Computed values

Ba3Si6O12N2 [P-3, No. 147], neutral vacancy on the Ba sublattice (VBa) by DFT-r2SCAN => M_tot(with vacancy) − M_tot(pristine) 0.15 μB
YMnW2O8 [P2], neutral O vacancy by r2SCAN+U => M_tot(with vacancy) − M_tot(pristine) -2 μB
SrWN3 (strontium tungsten nitride) [C2/m, No. 12], neutral vacancy on the N sublattice (VN) by DFT-r2SCAN => M_tot(with vacancy) − M_tot(pristine) 1 μB
Li2CoTi4O4(PO4)4 [P1], neutral O vacancy by r2SCAN+U => M_tot(with vacancy) − M_tot(pristine) 0.00 μB
β-GaInO3, neutral vacancy on the O sublattice (VO) by r2SCAN+rVV10 => M_tot(with vacancy) − M_tot(pristine) 0.00 μB
MgTa2N4 [Cmcm], neutral N vacancy by DFT-r2SCAN => M_tot(with vacancy) − M_tot(pristine) 0.00 μB
Gd3InSi (gadolinium indium silicide) [I4/mcm, No. 140], neutral vacancy on the In sublattice (VIn) by DFT-r2SCAN => M_tot(with vacancy) − M_tot(pristine) 1.26 μB
MgNb4C2 (magnesium niobium carbide) [P63/mmc, No. 194], neutral vacancy on the C sublattice (VC) by DFT-r2SCAN => M_tot(with vacancy) − M_tot(pristine) 0.00 μB